- AgMo3O6(PO4)2 in P2_1/m, #11: r2SCAN+U total magnetic moment 1.0 μB per formula unit
- kagome CsTi3Bi5: revPBE+D3 total magnetic moment 0.00 μB per formula unit
- 1T-NbTe2 in P-3m1, #164: vdW-DF-cx total magnetic moment 0.00 μB per formula unit
- PbLaSe3 in P21/c: r2SCAN+rVV10 total magnetic moment 0.00 μB per formula unit
- Ti3PtC (titanium platinum carbide) in Cmcm, #63: DFT (r2SCAN) total magnetic moment 0.00 μB per formula unit
- intermetallic Mn2Fe2Pd3 in Imm2, #44: DFT (r2SCAN) (remark: doubtful: it relaxed to a cell whose proportions differ from the given one's by over 8%; another spin order may be lower) total magnetic moment 14.45 μB per formula unit
- Ti2SbTe2 in R-3m, #166: r2SCAN+D4 total magnetic moment 0.00 μB per formula unit
- Li2MgSc4Si8O24 in C2/m, #12: DFT (PBEsol) total magnetic moment 0.00 μB per formula unit
- CdGdPtGe2 (cadmium gadolinium platinum germanide) in I-4m2, #119: DFT (PBEsol) (remark: another spin order may be lower) total magnetic moment 6.96 μB per formula unit
- Ti3ZnN in Pm-3m: DFT (r2SCAN) total magnetic moment 0.00 μB per formula unit
- beta-Si3N4: r2SCAN+rVV10 total magnetic moment 0.00 μB per formula unit
- intermetallic Co4Ni4Pt in I4/mmm, #139: DFT (r2SCAN) total magnetic moment 10.66 μB per formula unit
- ZrNbCN in P63mc: DFT (r2SCAN) total magnetic moment 0.00 μB per formula unit
- MgCd2Se3 (magnesium cadmium selenide) in Imm2, #44: r2SCAN+rVV10 total magnetic moment 0.00 μB per formula unit
- CuBe2BS4 in I-42m, #121: r2SCAN+rVV10 total magnetic moment 0.00 μB per formula unit
- Pt3C (platinum carbide) in P-1, #2: DFT (r2SCAN) total magnetic moment 0.49 μB per formula unit